[r²SCAN] ZrTaRu2 (Fm-3m): formation energy from the elements = -0.52 eV atom⁻¹
[LDA] TiWRuAl (F-43m): formation energy from the elements = -0.16 eV atom⁻¹